* monoclinic SrCuThSe4 (strontium copper thorium selenide) (P21/m): r2SCAN+rVV10 g(EF) 0.078 per eV per atom
* orthorhombic RhP2 (rhodium phosphide) (Pnnm): DFT (r2SCAN) g(EF) 0.29 per eV per atom